Simulation summary

With PBEsol, we obtain for TaV2N3 in #8 a unit cell volume of 110.6 Å³ and a number of atoms in the cell of 12.